DFT results

## Ta5W2(0001) surface (R-3m), film thickness 6.5 Å
r²SCAN+rVV10 results
electronic DOS in a window of about ±0.2 eV centered on the Fermi energy: 1.356 states/eV per atom

## NaCaSiO3(OH) (P2_1)
DFT-r2SCAN results
C46: 5.8 GPa

## zinc-blende indium monophosphide, In–P antisite pair, charge: 0
r²SCAN+rVV10 results
energy cost of swapping two nearby atoms: 3.35 eV

## SrNb(PO4)2 (C2/m)
DFT-r2SCAN results
niobium 4d occupation number per atom: 2.8
occupied Nb 4d band center relative to the valence band maximum: -5.10 eV
phosphorus 3p occupation number per atom: 1.0
occupied P 3p band center relative to the valence band maximum: -7.84 eV
oxygen 2p occupation number per atom: 5.0
occupied O 2p band center relative to the valence band maximum: -5.63 eV

## TiCr2In (P4/nmm)
DFT-r2SCAN results
computed electronic band gap: 0.0 eV

## wolframite-type gallium orthotantalate, vanadium replacing Ta
r²SCAN with HSE06 band edges results
remark: further charges may be stable
transition level ε(0/1−) measured from the VBM: 3.16 eV
transition level ε(0/1−) measured down from the CBM: 1.98 eV
transition level ε(1−/2−) measured from the VBM: 3.85 eV
transition level ε(1−/2−) measured down from the CBM: 1.29 eV
transition level ε(2−/3−) measured from the VBM: 5.08 eV
transition level ε(2−/3−) measured down from the CBM: 0.07 eV

## YAuBi2 (P4/nmm)
r²SCAN+rVV10 results
ωp: 4.66 eV
RMS Fermi velocity: 8.34 ×10⁵ m/s
interconnect figure of merit ρλ: 21.1 ×10⁻¹⁶ Ω m²
minimum unscreened plasma frequency: 3.59 eV
largest principal plasma frequency: 5.11 eV
resistivity–mean free path product along the best axis: 18.5 ×10⁻¹⁶ Ω m²

## SrB2S4 (Cccm), temperature: 600 K
DFT-r2SCAN results
median vg of heat-carrying phonons along the κ_max direction: 4.1 km/s
median relaxation time τ of the heat carriers in the direction of maximum thermal conductivity: 1.9 ps

## Cd2Sn2Sb3As (C2)
r²SCAN+rVV10 results
EF-referenced center of mass of the occupied Sb 5s partial DOS: -9.39 eV
antimony 5p occupation number per atom: 3.8
EF-referenced center of mass of the occupied Sb 5p partial DOS: -2.50 eV
arsenic 4s occupation number per atom: 1.7
EF-referenced center of mass of the occupied As 4s partial DOS: -11.15 eV
arsenic 4p occupation number per atom: 4.0

## Cr2TiTe4 (C2/m)
DFT-HSE06 results
computed energy gap for one spin direction: 0.85 eV

## Na2MoOCl5 (I4mm)
DFT-HSE06 results
computed electronic band gap: 2.7 eV

## Y6AsP2Se3 (C2/m)
DFT-r2SCAN results
ε1 at 633 nm: 2.2
imaginary permittivity ε″ at 633 nm: 1.5

## AgInS2 (silver indium disulfide) (Pna2_1), electron carriers
HSE06+SOC results
absolute Seebeck coefficient S(T = 900 K) at doping level N = 1e+18 cm⁻³: -414 μV K⁻¹
absolute Seebeck coefficient S(T = 900 K) at doping level N = 1e+19 cm⁻³: -224 μV K⁻¹
absolute Seebeck coefficient S(T = 900 K) at doping level N = 1e+20 cm⁻³: -81 μV K⁻¹

## Sr4PtTi3O12 (P4/m), at 300 K
DFT-r2SCAN results
phonon thermal conductivity in the a direction inside one 100 nm grain: 3.5 W/(m K)
lattice thermal conductivity along the b axis within a single 100 nm grain: 3.5 W/(m K)
c-axis lattice thermal conductivity of a single 100 nm grain: 3.5 W/(m K)

## Ba2GdInSe5 (Cmc2_1)
r²SCAN+rVV10 results
average QTAIM charge of Ba: 1.46 e
average QTAIM charge of Gd: 1.85 e
average QTAIM charge of In: 1.09 e
average QTAIM charge of Se: -1.17 e

## Hf2Au3(105) surface (I4/mmm)
r²SCAN+rVV10 results
work function φ: 4.6 eV

## ZrGeAs (Pnma)
DFT-r2SCAN results
EFG Vzz (Zr): 2.97 ×10²¹ V/m²
EFG asymmetry (Zr): 0.91
magnitude of the Zr quadrupole coupling constant: 12.7 MHz
frequency of the uppermost Zr NQR line: 3.40 MHz
EFG Vzz (Ge): -18.0 ×10²¹ V/m²
EFG asymmetry (Ge): 0.00

## Ag2NiTi2S6 (P-31m)
DFT-r2SCAN results
valence-band separation Ev1 − Ev2 within the VBM spin channel: 0.00 eV

## CoTe2 (Pbca)
r²SCAN+rVV10 results
E_f: -0.2 eV/atom
lab value: CoTe2 (Pnnm): formation enthalpy -19.5 kcal/mol (measured at 603-723 K, corrected to 298 K with estimated heat capacity change, emf cell)

## V3O2(BO3) (P2_12_12)
r²SCAN+U shifted to the HSE06 gap results
refractive index at 589 nm for light polarized along a: 1.80
refractive index at 589 nm for light polarized along b: 1.95
refractive index at 589 nm for light polarized along c: 1.93

## PbIn2S4 (Pnma)
DFT-r2SCAN results
average phonon frequency of the Pb atoms: 54 cm-1
average phonon frequency of the In atoms: 114 cm-1
average phonon frequency of the S atoms: 219 cm-1

## Ca8In2Ga (C2/m)
DFT-r2SCAN results
volume: 33 Å³ per atom

## Ca5Cr2N7 (P-1)
DFT-r2SCAN results
computed direct band gap: 1.14 eV

## WO3 (P21/c)
r²SCAN with HSE06 band edges results
p-type Fermi-level pinning energy relative to the valence band maximum: 1.58 eV
depth of the n-type pinning level below EC: -0.84 eV